Q: What does DFT-HSE06 give for In-site Ag (8-fold site) in In10Sn4Bi (space group I4/m) (1 of 20 replaced)?
A: The density of states within about 0.4 eV of the Fermi energy is 0.327 states/eV per atom.

Q: What does DFT-r2SCAN give for Mg6Au10Zn (space group P-31m)?
A: The real relative permittivity (n² − k²) at 633 nm is -23 and the imaginary permittivity ε″ at 633 nm is 12.

Q: What does r2SCAN+rVV10 give for K2Sr6Cd7Ge39 (space group R3) (temperature: 300)?
A: The largest principal value of the r2SCAN BTE lattice thermal conductivity tensor at 300 K is 0.45 W m-1 K-1, the isotopically pure average lattice thermal conductivity at 300 K (r2SCAN, BTE) is 0.45 W m-1 K-1, the τ_4ph⁻¹/τ_tot⁻¹ for heat-carrying modes (r2SCAN-BTE, T = 300 K) is 14.9 %, the cutoff MFP giving half of the total lattice thermal conductivity at 300 K by the BTE with the r2SCAN meta-GGA is 10.5 nm, the κ_lat along the a axis at 300 K from the phonon Boltzmann equation in r2SCAN is 0.44 W m-1 K-1 and the κ_L along b at 300 K (r2SCAN, phonon BTE) is 0.44 W m-1 K-1.

Task: estimate the DFT-r2SCAN result for LaPd2Zn4 (space group P42/mnm).
Answer: absolute value of the nuclear quadrupole coupling constant of palladium 250 MHz, max. NQR freq. (Pd) 74.8 MHz, electric field gradient V_zz at Zn 4.80 ×10²¹ V/m², EFG asymmetry parameter η at the Zn site 0.20, absolute value of the nuclear quadrupole coupling constant of zinc 14.2 MHz and max. NQR freq. (Zn) 4.22 MHz

Q: What does DFT (LDA) give for Na3GaI4 (space group I4/mmm)?
A: The mean atomic volume is 31.0 Å^3/atom.

Task: estimate the r2SCAN+rVV10 result for amorphous Si70Ge20Sr10 oxide (remark: a learned potential made the glass; this method failed its lab check; its conductivities tend to be low).
Answer: κ_AF at 300 K 0.743 W m-1 K-1 and thermal diffusivity a (T = 300 K) 0.419 mm²/s

Q: What does DFT-r2SCAN give for Tl2MnScO6 (space group P1)?
A: The average electron effective mass is 0.47 m_0.

Q: What does DFT-HSE06 give for HgCrF5 (space group C2/c)?
A: The calculated energy gap is 3.91 eV.